Crystal; Space group; Case; Method; Remark; Result
BaSr3O4; Pm-3m; -; HISS; -; wavenumber of the lowest-lying optical phonon at the Brillouin zone centre (negative if imaginary) 95.80 cm-1
K₂SbF₅; Cmcm; (130) surface, terminated by 2 F, with KSb beneath, from the bulk band edges; r2SCAN meta-GGA; -; surface EA 1.1 eV
Ba4Ta2O9; P63/m; -; r2SCAN meta-GGA; -; bulk modulus B 82 GPa
Mg2WMoO6; R3; N substituting for O (site 2 of 2), 1 in 24; DFT (PBEsol); doubtful: the cell isn't fully relaxed; "density of states within about 0.4 eV of the Fermi energy 0.382 states/eV per atom; spin polarisation near the Fermi level -11.17 %; total magnetic moment per cell 3.66 Bohr magnetons; largest atomic spin magnetic moment 1.224 Bohr magnetons"
Y5Ag2Bi; I4/mcm; -; r2SCAN meta-GGA; -; "reflectance at 450 nm 36 %; reflectance at 550 nm 43 %; reflectance at 633 nm 51 %; reflectance at 650 nm 52 %"
HfZr5Rh6; C2/m; -; r2SCAN meta-GGA; -; elastic stiffness C46 1.3 GPa
AgLaSb₂; P4/nmm; -; r2SCAN meta-GGA; -; "superconducting Tc for a Coulomb pseudopotential of 0.10 0.24 K; superconducting Tc for a Coulomb pseudopotential of 0.16 0.00 K"
CrNiAsO₆; P4₂nm; -; r²SCAN+U; -; "Drude plasma energy ħΩ_p 0.54 eV; Fermi-surface rms average of vF 1.05 ×10⁵ m/s; ρ0 × λ 203 ×10⁻¹⁶ Ω m²; lowest free-carrier plasma energy 0.32 eV; largest intraband plasma frequency 0.62 eV; product of resistivity and electron mean free path along the most favourable axis 159 ×10⁻¹⁶ Ω m²"
LiF(110)–TiN(001) interface; -; -; r²SCAN+rVV10; this method failed a lab check: a work of adhesion's change between two substrates; "work of interfacial separation per unit area 0.60 J/m2; adhesion work (no more than twice the surface energy of the metal) 0.60 J/m2; wetting angle 131 °"
Ca₄Sb₂S; I4̄2d; -; r²SCAN+rVV10 shifted to the HSE06 gap; -; "computed offset of the absorption onset above the band gap 0.27 eV; direct absorption onset at α = 10 μm⁻¹ 2.32 eV; 589 nm absorption coefficient due to k-conserving transitions 2.5 per μm; limiting efficiency of a 0.5-micrometre-thick solar cell based on the direct absorption spectrum 19.9 %"
BaThBr6; Pmma; Y on Th's site; r²SCAN+rVV10 with HSE06 band edges; further charges may be stable; "no. of unpaired e⁻ (charge 0) 1; no. of unpaired e⁻ (charge -1) 0.00"
PuU₂Rb₂Te₆; C2/m; -; r²SCAN+rVV10; -; "formation energy relative to the convex hull 26 meV/atom; cohesive energy 4.19 eV per atom; volumetric mass density 6.07 g cm⁻³; formation energy with SOC -1.227 eV per atom"